Calculated properties

r2SCAN+rVV10 run on amorphous Si67La20Zr13 oxynitride with 35% N (remark: a learned potential made the glass) finished: phonon entropy Sph (T = 300 K) = 1.90 k_B per atom, E_ZPE = 92.0 meV atom⁻¹
r2SCAN+rVV10 run on amorphous Al–Ti–La–O (23.1 at.% Al, 11 at.% Ti, 3.8 at.% La and 62.2 at.% O) (remark: a learned potential made the glass) finished: phonon entropy Sph (T = 300 K) = 1.85 k_B per atom, E_ZPE = 82.3 meV atom⁻¹
r2SCAN+rVV10 run on amorphous Si–Ge–O (28.7 at.% Si, 4.7 at.% Ge and 66.7 at.% O) (remark: a learned potential made the glass) finished: phonon entropy Sph (T = 300 K) = 1.76 k_B per atom, E_ZPE = 102 meV atom⁻¹
r2SCAN+rVV10 run on amorphous Al–Y–Si–Hf–O (16.9 at.% Al, 9 at.% Y, 7.2 at.% Si, 4.5 at.% Hf and 62.3 at.% O) (remark: a learned potential made the glass) finished: phonon entropy Sph (T = 300 K) = 1.94 k_B per atom, E_ZPE = 83.7 meV atom⁻¹
r2SCAN+rVV10 run on amorphous Ge22Sb22Se34Te22 (remark: a learned potential made the glass) finished: phonon entropy Sph (T = 300 K) = 5.41 k_B per atom, E_ZPE = 22.0 meV atom⁻¹
r2SCAN+rVV10 run on amorphous Ti–Hf–Y–O (15.3 at.% Ti, 11.1 at.% Hf, 8.3 at.% Y and 65.3 at.% O) (remark: a learned potential made the glass) finished: phonon entropy Sph (T = 300 K) = 2.29 k_B per atom, E_ZPE = 69.7 meV atom⁻¹
r2SCAN run on amorphous ZrTaSiN (atomic ratio Zr:Ta:Si:N = 50:10:5:35) (remark: a learned potential made the glass) finished: phonon entropy Sph (T = 300 K) = 3.01 k_B per atom, E_ZPE = 51.4 meV atom⁻¹
r2SCAN+rVV10 run on amorphous Si–P–Ca–O (23.8 at.% Si, 5.4 at.% P, 4.8 at.% Ca and 66 at.% O) (remark: a learned potential made the glass; the cells have voids) finished: phonon entropy Sph (T = 300 K) = 1.82 k_B per atom, E_ZPE = 100 meV atom⁻¹
r2SCAN+rVV10 run on amorphous La50Ti50 oxide (remark: a learned potential made the glass) finished: phonon entropy Sph (T = 300 K) = 2.60 k_B per atom, E_ZPE = 63.8 meV atom⁻¹
r2SCAN+rVV10 run on amorphous Si–Al–Te–O (3.4 at.% Si, 2.4 at.% Al, 28 at.% Te and 66.3 at.% O) (remark: a learned potential made the glass) finished: phonon entropy Sph (T = 300 K) = 2.73 k_B per atom, E_ZPE = 67.0 meV atom⁻¹
r2SCAN+rVV10 run on amorphous Ta–Nb–Ti–Ga–O (10.1 at.% Ta, 9.2 at.% Nb, 7.7 at.% Ti, 3.7 at.% Ga and 69.3 at.% O) (remark: a learned potential made the glass) finished: phonon entropy Sph (T = 300 K) = 2.32 k_B per atom, E_ZPE = 72.7 meV atom⁻¹
r2SCAN run on amorphous ZrCaHfCu (atomic ratio Zr:Ca:Hf:Cu = 41:27:23:9) (remark: a learned potential made the glass; the alloy has partly unmixed) finished: phonon entropy Sph (T = 300 K) = 5.02 k_B per atom, E_ZPE = 22.6 meV atom⁻¹
r2SCAN+rVV10 run on amorphous GeSbSe (atomic ratio Ge:Sb:Se = 44:19:37) (remark: a learned potential made the glass) finished: phonon entropy Sph (T = 300 K) = 4.91 k_B per atom, E_ZPE = 25.5 meV atom⁻¹
r2SCAN+rVV10 run on amorphous SnAsTe (atomic ratio Sn:As:Te = 11:14:75) (remark: a learned potential made the glass) finished: phonon entropy Sph (T = 300 K) = 6.05 k_B per atom, E_ZPE = 17.4 meV atom⁻¹
r2SCAN+rVV10 run on amorphous Si–Ge–O (24.3 at.% Si, 9 at.% Ge and 66.7 at.% O) (remark: a learned potential made the glass; the cells have voids) finished: phonon entropy Sph (T = 300 K) = 1.84 k_B per atom, E_ZPE = 98.1 meV atom⁻¹
r2SCAN+rVV10 run on amorphous Ti–Nb–Ta–O (23.6 at.% Ti, 6.4 at.% Nb, 1.9 at.% Ta and 68.1 at.% O) (remark: a learned potential made the glass) finished: phonon entropy Sph (T = 300 K) = 2.13 k_B per atom, E_ZPE = 73.7 meV atom⁻¹
r2SCAN+rVV10 run on amorphous SiC1.273 (ρ = 2.352 g/cm³) (remark: a learned potential made the glass) finished: phonon entropy Sph (T = 300 K) = 1.31 k_B per atom, E_ZPE = 102 meV atom⁻¹
r2SCAN+rVV10 run on amorphous Al–Si–O–N (20.6 at.% Al, 19.8 at.% Si, 37.5 at.% O and 22 at.% N) (remark: a learned potential made the glass) finished: phonon entropy Sph (T = 300 K) = 1.47 k_B per atom, E_ZPE = 100 meV atom⁻¹
r2SCAN+rVV10 run on amorphous Si93Mg7 oxynitride with 40% N (remark: a learned potential made the glass) finished: phonon entropy Sph (T = 300 K) = 1.47 k_B per atom, E_ZPE = 106 meV atom⁻¹
r2SCAN+rVV10 run on amorphous Sn–Ga–Zr–O (25.2 at.% Sn, 7.3 at.% Ga, 2.1 at.% Zr and 65.5 at.% O) (remark: a learned potential made the glass) finished: phonon entropy Sph (T = 300 K) = 2.32 k_B per atom, E_ZPE = 69.5 meV atom⁻¹
r2SCAN+rVV10 run on amorphous Si–Y–O–N (26.9 at.% Si, 11.5 at.% Y, 42.5 at.% O and 19.1 at.% N) (remark: a learned potential made the glass) finished: phonon entropy Sph (T = 300 K) = 1.79 k_B per atom, E_ZPE = 94.3 meV atom⁻¹
r2SCAN run on amorphous ZrY (atomic ratio Zr:Y = 61:39) (remark: a learned potential made the glass; some cells are partly ordered) finished: phonon entropy Sph (T = 300 K) = 5.10 k_B per atom, E_ZPE = 21.8 meV atom⁻¹
r2SCAN+rVV10 run on amorphous La–Al–O (21.6 at.% La, 18.4 at.% Al and 60 at.% O) (remark: a learned potential made the glass) finished: phonon entropy Sph (T = 300 K) = 2.51 k_B per atom, E_ZPE = 68.0 meV atom⁻¹
r2SCAN+rVV10 run on amorphous AlPO4 (remark: a learned potential made the glass) finished: phonon entropy Sph (T = 300 K) = 1.74 k_B per atom, E_ZPE = 102 meV atom⁻¹